Compound & Symmetry & Case & Functional & Remark & Result \\
\hline
In$_{2}$AuNi$_{2}$ & P3m1 & - & r2SCAN meta-GGA & - & E$_{form}$ -0.17 eV/atom \\
Ca$_{5}$Si$_{2}$N$_{6}$ & C2/m & N-site vacancy, site 4i at 0.36 0 0.07, in the growth that favours it most & r²SCAN with HSE06 band edges & further charges may be stable & E$_{f}$(q = +3, E$_{F}$ = E$_{VBM}$) -2.57 eV; E$_{f}$(q = +2, E$_{F}$ = E$_{VBM}$) -2.05 eV; E$_{f}$(q = +1, E$_{F}$ = E$_{VBM}$) -1.18 eV; E$_{f}$(q = 0, E$_{F}$ = E$_{VBM}$) 1.34 eV; E$_{f}$(q = -1, E$_{F}$ = E$_{VBM}$) 3.80 eV \\
KMnF$_{4}$·H$_{2}$O & C2/c & - & r²SCAN with spin–orbit coupling & - & anisotropy constant K 0.49 MJ/m³; magnetocrystalline anisotropy energy 0.33 meV per magnetic atom \\
CrCoRbF$_{6}$ & C2/m & - & HSE06 hybrid DFT & - & maximum absolute site-projected moment within Co spheres 2.64 Bohr magnetons; maximum absolute site-projected moment within Cr spheres 2.41 Bohr magnetons \\
BiSb$_{3}$Se$_{6}$ & P2$_{1}$/m & - & r²SCAN shifted to the HSE06 gap with spin–orbit coupling & - & refractive index n for 589 nm light polarised at 3° to the c axis 4.40; real part of the refractive index for E ∥ b at 589 nm 5.04; refractive index at 589 nm nearly parallel to a* 5.04 \\
AmMnBa$_{3}$S$_{6}$ & R$\bar{3}$c & - & HSE06 hybrid DFT & - & theoretical energy gap for one spin direction 3.19 eV \\
IrNiSr$_{2}$ & R3m & - & r²SCAN+rVV10 & - & Ni-projected spin moment magnitude from a calculation with spin-orbit coupling 0.19 Bohr magnetons \\
SnIn$_{2}$Rh$_{3}$Y$_{3}$ & Amm2 & - & r2SCAN meta-GGA & - & elastic modulus c$_{11}$ 126 GPa; elastic modulus c$_{12}$ 95.2 GPa; elastic modulus c$_{13}$ 93.8 GPa; elastic modulus c$_{22}$ 144 GPa; elastic modulus c$_{23}$ 97.6 GPa; elastic modulus c$_{33}$ 139 GPa \\
NaLi2AsO4 & Pmn21 & - & r2SCAN meta-GGA & - & max. longitudinal piezo coefficient e 0.73 C/m²; max. longitudinal piezo coefficient d 9.8 pC/N; max. shear d coefficient 14.7 pC/N; hydrostatic piezoelectric strain coefficient (magnitude) 3.1 pC/N; piezoelectric voltage constant g$_{33}$ maximized over crystal orientation 155 mV m/N; largest squared electromechanical coupling coefficient for thickness vibration 8.2 % \\
Pt$_{2}$TlSe$_{3}$ & P$\bar{3}$m1 & I replacing Se, in the growth that favours it most & r²SCAN with HSE06 band edges & further charges may be stable & E$_{f}$(q = +1, E$_{F}$ = E$_{VBM}$) 0.81 eV; E$_{f}$(q = 0, E$_{F}$ = E$_{VBM}$) 1.50 eV \\
SnZn$_{5}$Ba$_{2}$ & Cmcm & - & r2SCAN meta-GGA & - & 5p orbital population per Sn atom (occupied states) 4.1; tin 5p band centre (filled states only, Fermi level at zero) -1.55 eV \\
TiLuO$_{3}$ & Cc & - & r²SCAN+U & - & calculated density 7.36 g/cc \\
SnGe2Pb2 & Cm & - & HSE06 hybrid DFT & - & density of states within about 0.2 eV of the Fermi energy 0.096 states/eV per atom \\
a-La$_{2}$O$_{3}$ & - & Ru replacing La, mean over sites & HSE06 hybrid DFT & this method failed its lab check; a learned potential made the glass & effective Hubbard correlation energy U of the defect in the +2 charge state 1.41 eV; effective Hubbard correlation energy U of the defect in the +1 charge state 0.35 eV; effective Hubbard correlation energy U of the defect in the 0 charge state 0.59 eV \\
RhRb$_{2}$Se$_{2}$ & Immm & - & HSE06 hybrid DFT & - & maximum absolute site-projected moment within Rh spheres 0.69 Bohr magnetons \\
defect chalcopyrite Ga$_{2}$HgS$_{4}$ & - & - & r2SCAN meta-GGA & - & static k value 11.2 \\